DFT results

## Ca2AgCuP2 (No. 187)
vdW-DF2 results
unit cell volume (Z = 1): 128.4 Å³

## La3AlO (No. 63)
SevenNet-l3i5 (machine-learned potential) results
cell volume (20 atoms): 509.0 Å³

## spinel CdCr2Se4
revPBE results
volume of the conventional unit cell (Z = 8): 1315 Å³

## AlO(OH) (Pmn21)
vdW-DF2 results
cell volume (Z = 2): 61.52 Å³